Simulation summary

CuNiAsS₂ (Cmc2₁) was studied in r2SCAN meta-GGA, where its distance to the convex hull equals 7 meV/atom, its E_coh equals 3.82 eV atom⁻¹, its N(EF) equals 0.40 per eV per atom, its γ_band equals 4.70 mJ/(mol K²) and its ρ_calc equals 5.43 g/cc.
Within r²SCAN+rVV10, a-Ti₀.₇₄Hf₀.₁₉Ba₀.₀₇O₁.₉₃ (remark: a learned potential made the glass) is found to have a vibrational entropy at 300 K of 2.21 k_B per atom and a zero-point energy (ZPE) of 72.2 meV/atom.
Within r2SCAN meta-GGA, Ba2Am(BO3)2 (C2/m) is found to have a distance to the convex hull of 22 meV/atom, an E_coh of 6.21 eV atom⁻¹, a N(EF) of 0.08 per eV per atom, a γ_band of 2.1 mJ/(mol K²), a ρ_calc of 6.49 g/cc and an energy of formation including the spin-orbit interaction of -2.941 eV atom⁻¹.
Within r2SCAN meta-GGA, Y₂Cu₄GaAl₃ (P4̄m2) is found to have a distance to the convex hull of 60 meV/atom, an E_coh of 4.19 eV atom⁻¹, a N(EF) of 0.45 per eV per atom, a γ_band of 10.7 mJ/(mol K²) and a ρ_calc of 5.69 g/cc.
Within r²SCAN, harmonic, Co2Al9 (P21/c) is found to have a r2SCAN vibrational entropy at 298 K of 255 J/(mol K), a highest zone-centre mode frequency from r²SCAN, neglecting LO–TO splitting of 456 cm^-1, a r2SCAN imaginary soft-mode frequency (most negative value, 0 if none) of 0 cm^-1, a lowest optical phonon frequency ω_opt(Γ) in r2SCAN (< 0 if imaginary) of 95 cm^-1, a r2SCAN phonon frequency averaged over all modes of 254 cm^-1 and an E_ZPE (r2SCAN) of 47.3 meV/atom.
Nd₄Rh₄Ge₃ (C2/c) was studied in r2SCAN meta-GGA, where its distance to the convex hull equals 0.0 meV/atom, its N(EF) equals 0.43 per eV per atom, its γ_band equals 11.1 mJ/(mol K²) and its ρ_calc equals 8.85 g/cc.
Within r2SCAN meta-GGA, CuSeO₄ (P1̄) is found to have a vibrational entropy S_vib at T = 50 K of 13.8 J/(mol K), a vibrational entropy S_vib at T = 100 K of 37.8 J/(mol K), a vibrational entropy S_vib at T = 200 K of 85.2 J/(mol K), a vibrational entropy S_vib at T = 298 K of 124.2 J/(mol K), a vibrational entropy S_vib at T = 600 K of 210.6 J/(mol K) and a vibrational entropy S_vib at T = 1000 K of 282.6 J/(mol K).
BaRhBiSb (Cmcm) was studied in r²SCAN+rVV10, where its distance to the convex hull equals 69 meV/atom, its E_coh equals 4.10 eV atom⁻¹, its N(EF) equals 0.47 per eV per atom, its γ_band equals 4.40 mJ/(mol K²), its ρ_calc equals 8.37 g/cc and its energy of formation including the spin-orbit interaction equals -0.733 eV atom⁻¹.
half-Heusler HfNiSn (F-43m) was studied in r2SCAN meta-GGA, where its isochoric molar heat capacity at 50 K equals 20.1 J/(mol K), its isochoric molar heat capacity at 100 K equals 48.0 J/(mol K), its isochoric molar heat capacity at 200 K equals 66.0 J/(mol K), its isochoric molar heat capacity at 298 K equals 70.8 J/(mol K), its isochoric molar heat capacity at 600 K equals 73.8 J/(mol K) and its isochoric molar heat capacity at 1000 K equals 74.4 J/(mol K).
Within r²SCAN+rVV10, Rb₄La₃CeSe₈ (R3̄m) is found to have a vibrational entropy S_vib at T = 50 K of 112 J/(mol K), a vibrational entropy S_vib at T = 100 K of 299 J/(mol K), a vibrational entropy S_vib at T = 200 K of 546 J/(mol K), a vibrational entropy S_vib at T = 298 K of 699 J/(mol K), a vibrational entropy S_vib at T = 600 K of 974 J/(mol K) and a vibrational entropy S_vib at T = 1000 K of 1178 J/(mol K).
TaMn4Pt (F-43m) was studied in r2SCAN meta-GGA, where its distance to the convex hull equals 220 meV/atom, its E_coh equals 4.57 eV atom⁻¹, its N(EF) equals 0.84 per eV per atom, its γ_band equals 11.94 mJ/(mol K²), its ρ_calc equals 12.04 g/cc and its energy of formation including the spin-orbit interaction equals -0.144 eV atom⁻¹.
YbCuGa3 (C2/m) was studied in r2SCAN meta-GGA, where its distance to the convex hull equals 7 meV/atom, its E_coh equals 3.36 eV atom⁻¹, its N(EF) equals 0.49 per eV per atom, its γ_band equals 5.70 mJ/(mol K²), its ρ_calc equals 8.33 g/cc and its energy of formation including the spin-orbit interaction equals -0.476 eV atom⁻¹.